DFT results

## zirconium tantalum nitride (Zr4TaN4) in I4/m
DFT-r2SCAN results
volume of the conventional unit cell: 232.9 Å³
number of formula units Z: 2

## PbHgSSe in R3m
LAK results
volume of the conventional unit cell (hexagonal axes, Z = 3): 407.0 Å³